First-principles data

Task: estimate the r2SCAN meta-GGA result for O7Si2Y2 (space group #62).
Answer: lattice vibrational entropy at 50 K 9 J/(mol K), lattice vibrational entropy at 100 K 40 J/(mol K), lattice vibrational entropy at 200 K 116 J/(mol K), lattice vibrational entropy at 298 K 183 J/(mol K), lattice vibrational entropy at 600 K 334 J/(mol K) and lattice vibrational entropy at 1000 K 464 J/(mol K)

When K2CuF4 (I4/mmm) is measured, the density is 3.29 g/cm³.
Task: estimate the r2SCAN meta-GGA result for K2CuF4 (space group I4/mmm).
Answer: energy above hull (E_hull) 16 meV per atom, cohesive energy of the solid 3.85 eV atom⁻¹, D(E_F) 0.12 per eV per atom, γ_band 2.03 mJ/(mol K²) and density ρ 3.39 g/cm^3